Calculated properties

crystal & symmetry & functional & maximum squared thickness-shear coupling factor [%] & largest effective e_31 of a substrate-clamped film [C/m2] & maximum thin-film energy harvesting figure of merit [GPa] \\
\hline
CaSc2HfS6 & R3 & DFT (r2SCAN) & 0.6 & 0.32 & 0.6 \\
In₂AlAsSe₃ & Cm, No. 8 & r²SCAN+rVV10 and r²SCAN & 2.6 & 0.24 & 0.63 \\